First-principles data

With EAM (force field), we obtain for FeCoPd4Ni10 (C2/m) a conventional cell volume of 393.6 Å³, a number of atoms in the cell of 32 and a volume per atom of 12.30 Å³.

With r²SCANh, we obtain for BaNiTeO6 (P312) a conventional cell volume (9 atoms) of 127.7 Å³ and a volume per atom of 14.19 Å³.

With rVV10, we obtain for ordered W0.25Mo0.75O3 (Pm, No. 6) a conventional cell volume (16 atoms) of 206.3 Å³.

Calculations on arsenic trioxide (R3m, No. 160) with HSE06+D3 yield a conventional cell volume (hexagonal axes, Z = 3) of 265.2 Å³.

With DFT-PBEsol, we obtain for Hf3Co3Cu4 (P3m1, No. 156) a conventional cell volume (Z = 1) of 141.7 Å³.

With r²SCAN+U, we obtain for Rb2KCeBr6 (P2_1/c, No. 14) a conventional cell volume (20 atoms) of 792.6 Å³ and a volume per atom of 39.63 Å³.

Calculations on BiIrSe (P2_13, No. 198) with DFT-r2SCAN yield a conventional cell volume (12 atoms) of 255.5 Å³.

With SevenNet-l3i5 (machine-learned potential), we obtain for NaRhO2 (R-3m, No. 166) a conventional cell volume (hexagonal axes) of 135.2 Å³, a number of formula units Z of 3 and a volume per atom of 11.27 Å³.

With r²SCAN+rVV10, we obtain for In5AlGa2N8 (Cm, No. 8) a conventional cell volume of 436.8 Å³, a number of formula units Z of 2 and a volume per atom of 13.65 Å³.

With DFT-r2SCAN, we obtain for hcp hafnium a conventional cell volume of 44.71 Å³ and a number of atoms in the cell of 2.

With EAM (force field), we obtain for Co3Pt2Pd5 (P4/mmm, No. 123) a conventional cell volume (10 atoms) of 137.9 Å³.

With DFT-r2SCAN, we obtain for La3Ru2B2N3 (I4/mmm, No. 139) a conventional cell volume of 298.4 Å³ and a number of formula units Z of 2.